1. BaSr$_{2}$F$_{6}$ (No. 164): HSE06 unit cell volume 157.9 Å³, number of atoms in the cell 9
2. monoclinic Cs3AuTe (P2_1/m): r2SCAN+rVV10 cell volume (10 atoms) 456.5 Å³
3. GaP$_{3}$N$_{6}$ (No. 191): r2SCAN+rVV10 unit cell volume 226.0 Å³, number of atoms in the cell 20
4. Ca$_{2}$MgTe$_{2}$S (No. 71): LDA unit cell volume (Z = 2) 310.6 Å³
5. HTaO$_{3}$ (No. 148): PBEsol cell volume V (hexagonal axes) 338.6 Å³, number of atoms in the cell 30
6. Zn$_{2}$Al (No. 225): MACE-MPA-0 (machine-learned potential) conventional cell volume 219.1 Å³, number of atoms in the cell 12
7. TiMo$_{4}$Al$_{3}$ (No. 229): r2SCAN unit cell volume 243.4 Å³, number of formula units Z 2
8. Mn2SiO4 (Fddd): r2SCAN cell volume V 624.4 Å³, number of atoms in the cell 56, volume per atom 11.15 Å³